DFT results

When Au2 Ir1 Sc5 (space group Pbam, no. 55) is calculated with r²SCAN, the average interband ε₂ between 800 and 2500 nm is 32.
When Eu1 Li2 O4 Si1 (space group P3$_1$21, no. 152) is calculated with r²SCAN, the bulk modulus K is 98 GPa.
We ran r²SCAN on YPd15In4 (space group P4/mmm) and found that its atomic volume is 16.2 A^3/atom.
When O7 Si2 Ti2 (space group C2/m, no. 12) is calculated with r²SCAN+U shifted to the HSE06 gap, the absorption threshold for vertical transitions at α = 1 μm⁻¹ is 3.26 eV, the calculated onset energy in excess of the band gap E$_g$ is 0.10 eV, the absorption threshold for vertical transitions at α = 10 μm⁻¹ is 5.20 eV, the α$_{direct}$ at λ = 589 nm is 0.00 per μm and the ideal solar conversion efficiency of a 0.5 micron thick PV cell without phonon-assisted absorption is 1.5 %.
When the point defect F$_\text{O}$ in ordered Mg$_{0.25}$Cd$_{0.5}$Zn$_{0.25}$O (space group Imma, no. 74) (8h position, fractional coordinates 0, 0.02, 0.26, optimal growth conditions for forming this defect) is calculated with r²SCAN with HSE06 band edges (remark: further charges may be stable), the formation energy (E$_F$ = E$_g$/2) is -0.59 eV.
When B1 Co6 Ge2 (space group Amm2, no. 38) is calculated with r²SCAN with spin–orbit coupling, the magnetocrystalline anisotropy energy per unit volume is 0.10 MJ/m³ and the magnetic anisotropy energy (MAE) is 0.010 meV per magnetic atom.
We ran r²SCAN on As2 B2 Ga1 Sb1 (space group Imm2, no. 44) and found that its maximum distance from B to its first-shell neighbors is 2.301 Å.
We ran HSE06 with spin–orbit coupling on holes in anti-K2NiF4-type Ca$_4$P$_2$O and found that its Seebeck coefficient α for a doping density of 1e+18/cm³ at 600 K is 643 uV/K, its Seebeck coefficient α for a doping density of 1e+19/cm³ at 600 K is 446 uV/K, its Seebeck coefficient α for a doping density of 1e+20/cm³ at 600 K is 258 uV/K and its Seebeck coefficient α for a doping density of 1e+21/cm³ at 600 K is 105 uV/K.
We ran r²SCAN on Ni9 Ta1 Y2 (space group P4/mmm, no. 123) and found that its rigidity modulus is 78.1 GPa, its Young's modulus is 201 GPa, its Poisson's ratio is 0.29, its density is 9.26 g/cm^3, its K is 157 GPa and its universal anisotropy index A^U is 0.11.
We ran r²SCAN on Al3 Mg2 (space group R-3m, no. 166) and found that its reflectivity (450 nm) is 91 %, its reflectivity (550 nm) is 89 %, its reflectivity (633 nm) is 87 % and its reflectivity (650 nm) is 88 %.
We ran r²SCAN+rVV10 on H3 Na1 (space group C2/m, no. 12) and found that its NN H–H separation is 0.75 Å and its shortest Na–H bond length is 2.26 Å.
When the (100) facet of Hf4 Ir1 Rh5 (space group Cmmm, no. 65) is calculated with r²SCAN, the WF is 4.26 eV.
When Ca1 Pb1 S4 Sr2 (space group P2/m, no. 10) is calculated with r²SCAN shifted to the HSE06 gap with spin–orbit coupling, the refractive index at 589 nm for light polarized along a is 2.53, the refractive index n for 589 nm light polarised normal to (001) is 2.56 and the refractive index at 589 nm for light polarized along b is 2.57.
When C1 I5 Y4 (space group C2/m, no. 12) is calculated with r²SCAN+rVV10, the reflectivity (450 nm) is 17 %, the reflectivity (550 nm) is 20 %, the reflectivity (633 nm) is 27 % and the reflectivity (650 nm) is 27 %.
We ran r²SCAN+rVV10 on As1 S1 Sb2 Y4 (space group P2/m, no. 10) and found that its L* value is 65, its CIELAB a* (+ red, − green) is 1, its CIELAB b* is -1 and its CIELAB chroma is 2.
When Mg2PtGa2 (space group C2/m) is calculated with r²SCAN, the elastic stiffness C44 is 31.8 GPa, the elastic stiffness C55 is 33.4 GPa, the elastic stiffness C66 is 27.2 GPa, the elastic stiffness C15 is -4.3 GPa, the elastic stiffness C25 is 10.9 GPa and the elastic stiffness C35 is 6.1 GPa.
We ran r²SCAN+rVV10 on Pm-3m SmRh(111) on R-3m Sb2Te2Se(0001) and found that its d$_{min}$ (film–substrate) is 2.61 Å and its interfacial dipole energy is -1.20 eV.
When Ca2 Cr2 N3 (space group C2/m, no. 12) is calculated with r²SCAN, the net spin moment is 0.00 Bohr magnetons per atom.
We ran rVV10 on C$_6$H$_6$Al$_2$F$_2$O$_4$ (space group P-1, no. 2) (remark: doubtful) and found that its directionally averaged hole effective mass (harmonic mean) is 1.816 m_0.
When Ba2 La2 O12 W2 Zn1 (space group R-3, no. 148) (evaluated at temperature T = 300 K) is calculated with r²SCAN, the lattice contribution to the thermal conductivity is 2.3 W/(m K), the lattice thermal conductivity κ$_{pure}$ of isotopically pure material is 2.3 W/(m K), the lattice thermal conductivity κ$_L$ for 100 nm grains is 1.8 W/(m K), the lattice component of thermal diffusivity is 0.93 mm²/s, the volumetric specific heat at constant volume is 2.46 MJ/(m³ K) and the anharmonic linewidth/frequency (heat-capacity-weighted, %) is 4.0.
We ran r²SCAN+U+rVV10 on Cl8 Cr1 K3 Rb3 (space group C2/m, no. 12) and found that its shortest Cr–Cl bond length is 2.45 Å, its shortest K–Cl bond length is 3.08 Å and its shortest Rb–Cl bond length is 3.20 Å.
We ran GGA-PBEsol on Br6 Cr1 Cs2 (space group Fm-3m, no. 225) and found that its calculated bandgap energy is 0.00 eV.
We ran TASK on InAl3As4 (space group Fmmm) and found that its mean density of states in a window of roughly ±0.4 eV centred on E$_F$ is 0.319 states/eV per atom.
We ran r²SCAN+rVV10 on the 57Fe Mössbauer spectrum of C$_{36}$H$_{20}$Fe$_4$O$_{12}$P$_2$S$_2$ (space group P-1, no. 2) and found that its average isomer shift relative to α-Fe is -0.21 mm/s.